Calculated properties

Calculations on monoclinic La2RhAgZn (P2_1/m) with r2SCAN meta-GGA yield a states at the Fermi level per eV per atom of its element (La 5d) of 0.84, a states at the Fermi level per eV per atom of its element (La 4f) of 0.083, a states at the Fermi level per eV per atom of its element (Rh 4d) of 0.20, a states at the Fermi level per eV per atom of its element (Ag 4d) of 0.035 and a states at the Fermi level per eV per atom of its element (Zn 3d) of 0.006.
Calculations on triclinic Ag2BeSiSe2S2 (P1) with r²SCAN+rVV10 yield a density of 4.84 g/cm³, an energy above competing phases of 46 meV/atom and a cohesive energy of 3.88 eV/atom.
With rev-vdW-DF2, we obtain for trigonal Pt2ZnGa2 (P-3m1) an energy of formation of -0.54 eV/atom.
With r2SCAN meta-GGA, we obtain for tetragonal UMn2Si2 (I4/mmm) a nearest neighbours (Si–Si) of 2.37 Å, a nearest neighbours (Mn–Si) of 2.45 Å and a nearest neighbours (U–Si) of 3.07 Å.
Calculations on rhombohedral Sc2CoAlO6 (R3) with r2SCAN meta-GGA yield a volume of 9.8 Å³/atom.
Calculations on epsilon-Hf3N2 with HSE06 hybrid DFT yield a lowest optical phonon at the zone centre (negative if imaginary) of 98.46 cm⁻¹.
Calculations on orthorhombic ordered Rb0.5Li0.5LaSe2 (Cmcm) with r²SCAN+rVV10 yield a vibrational free energy (50 K) of 25 meV/atom, a vibrational free energy (100 K) of 19 meV/atom, a vibrational free energy (200 K) of -6 meV/atom, a vibrational free energy (298 K) of -42 meV/atom, a vibrational free energy (600 K) of -196 meV/atom and a vibrational free energy (1000 K) of -460 meV/atom.
Calculations on rhombohedral iron chlorine boracite (Fe3B7O13Cl) (R3c) with r²SCAN+U yield an energy of formation of -2.39 eV/atom.
Calculations on HgCN2 (P21/c) with r²SCAN+rVV10 yield a net moment of 0.00 μB/atom.
With r²SCAN with HSE06 band edges, we obtain for C on N's site in AlN (Fm-3m) a zero phonon line (electron capture at charge 0) of 4.98 eV.
With PET-OMat-S (machine-learned potential), we obtain for rhombohedral CaNi2Al (R-3m) a lowest optical phonon at the zone centre (negative if imaginary) of 113.0 cm⁻¹.
Calculations on monoclinic C7H6CuIN4 (C2) with r²SCAN+rVV10 yield an elastic constant (C46) of -1.1 GPa.
With r2SCAN meta-GGA, we obtain for tetragonal PrCoSb2 (P4/nmm) (remark: another defect is cheaper) an energy of the cheapest swap of two unlike atoms of 2.83 eV.
Calculations on a neutral Mn vacancy (Vac_Mn) (site 1 of 3) in rhombohedral V2Mn3CoSi2 (R3m) (32 atoms/cell) with PBEsol+DMFT yield a largest lasting moment of a d shell in the paramagnet of 0.271 μB and a largest instantaneous moment of a d shell of 1.867 μB.
With r2SCAN meta-GGA, we obtain for tetragonal Ca2CuSn (P4/mmm) an electrons per atom (filled shells, Cu 3d) of 9.9, a band centre from the Fermi level (filled shells, Cu 3d) of -2.73 eV, an electrons per atom (filled shells, Sn 5s) of 1.7, a band centre from the Fermi level (filled shells, Sn 5s) of -7.07 eV, an electrons per atom (filled shells, Sn 5p) of 3.5 and a band centre from the Fermi level (filled shells, Sn 5p) of -1.93 eV.
Calculations on YMg2Ir (Cmcm) with r2SCAN meta-GGA yield a plasma frequency of 3.87 eV, a rms Fermi velocity of 4.71 ×10⁵ m/s, a resistivity times mean free path of 16.3 ×10⁻¹⁶ Ω m², a lowest plasma frequency of 3.21 eV, a highest plasma frequency of 4.32 eV and a resistivity times mean free path along best axis of 13.2 ×10⁻¹⁶ Ω m².
Calculations on orthorhombic ScPd3Cu2 (Cmmm) with r2SCAN meta-GGA yield a permittivity at 633 nm (ε1) of -3.5 and a permittivity at 633 nm (ε2) of 21.
Calculations on holes in GaO (P41212) with HSE06 + SOC (remark: The holes are so heavy that they may hop rather than move in bands, which the calculation assumes) yield a Seebeck coefficient at 900 K (doping 1e+18 per cm³) of 868 μV/K, a Seebeck coefficient at 900 K (doping 1e+19 per cm³) of 670 μV/K, a Seebeck coefficient at 900 K (doping 1e+20 per cm³) of 471 μV/K and a Seebeck coefficient at 900 K (doping 1e+21 per cm³) of 269 μV/K.
Calculations on rhombohedral AgPuF6 (R-3) with r²SCAN+U yield an energy above hull of 97 meV/atom and a density of 5.25 g/cm³.
Calculations on trigonal GdGaI (P-3m1) with r²SCAN+rVV10 yield a states at Fermi level with spin-orbit coupling of 0.11 per eV per atom.
With r2SCAN meta-GGA, we obtain for orthorhombic Zn5Ga3 (Cmmm) a resistivity times mean free path along worst axis of 7.01 ×10⁻¹⁶ Ω m².
With r2SCAN meta-GGA, we obtain for tetragonal Hf3CuZn2 (P4/mmm) a unscreened plasma energy of free electrons of 3.12 eV, a least unscreened plasma energy over polarisations of 2.95 eV, a lowest plasmon of 15.15 eV, a sunlight absorbed by an opaque piece of 46 %, a daylight through a 10 nm film of 21 % and a width of hyperbolic range of 0.00 eV.
With r²SCAN+rVV10, we obtain for a randomly substituted solid solution of Cu2CdSnTe2.5S1.5 (I-42m) an energy of formation of -0.32 eV/atom.
With r²SCAN + SOC, we obtain for orthorhombic V3Cr2Ga3 (Imm2) a magnetic hardness parameter of 1.91, a bound on the energy product of 12 kJ/m³ and a spin magnetisation of 0.24 T.